First-principles data

PBE+D3 run on Au2 Ba1 O4 in I41/a, tetragonal finished: conventional cell volume (Z = 4) = 447.6 Å³
PET-MAD-S 1.6 (machine-learned potential) run on C1 Hf2 N1 in P-3m1, trigonal finished: conventional cell volume (4 atoms) = 48.11 Å³
EAM (force field) run on awaruite (FeNi3) finished: conventional cell volume = 41.47 Å³, number of formula units Z = 1, volume per atom = 10.37 Å³
optB88-vdW run on Co2 Cu1 Zr3 in Cmmm, orthorhombic finished: conventional cell volume = 194.4 Å³, number of atoms in the cell = 12
SOGGA run on Pd5 V1 in Cmmm, orthorhombic finished: conventional cell volume (Z = 2) = 168.5 Å³
SevenNet-l3i5 (machine-learned potential) run on YCuF6 in R-3 finished: conventional cell volume (hexagonal axes, Z = 3) = 372.0 Å³
SCAN+rVV10 run on IrRh2 in Immm finished: conventional cell volume = 80.80 Å³, number of formula units Z = 2, volume per atom = 13.47 Å³
optB88-vdW run on Ag2SnGeTe4 in Fmm2 finished: conventional cell volume = 1081 Å³, number of formula units Z = 4, volume per atom = 33.77 Å³